Y5B2 in No. 187
functional: r2SCAN
remark: the magnetic order is undecided
total magnetic moment: 0.32 μB per formula unit

MoW2O7 in No. 2
functional: r2SCAN+U+rVV10
net moment: 4.0 μB/formula unit